First-principles data

SevenNet-0 (machine-learned potential) predicts that PbSnTe$_{2}$ (R3m, #160) has a volume of the unit cell (hexagonal axes, Z = 3) of 416.5 Å³. DFT-r2SCAN predicts that Mg$_{2}$Pt$_{4}$AlSi$_{3}$ (P-4m2, #115) has a cell volume (10 atoms) of 163.9 Å³. r2SCAN+D3(BJ) predicts that Zn$_{4}$Br$_{7}$Cl (Fmm2, #42) has a volume of the conventional unit cell of 1335 Å³ and a number of formula units Z of 4. rev-vdW-DF2 gives K2CdF2Cl2 (P4/mmm) a conventional cell volume of 179.6 Å³, a number of atoms in the cell of 7 and a volume per atom of 25.65 Å³. DFT-r2SCAN gives ZrSiC$_{2}$ (Pmn2$_{1}$, #31) a unit cell volume (Z = 2) of 94.15 Å³ and a volume per atom of 11.77 Å³. DFT-r2SCAN predicts that Ba18Sr35CaO54 (P1) has a cell volume V of 1988 Å³ and a number of atoms in the cell of 108. PET-MAD-S 1.6 (machine-learned potential) gives MgBeCd$_{4}$S$_{6}$ (Cm, #8) a unit cell volume of 542.5 Å³ and a number of formula units Z of 2. SevenNet-0 (machine-learned potential) gives URh2Ge2 (I4/mmm) a unit cell volume of 175.3 Å³ and a number of atoms in the cell of 10.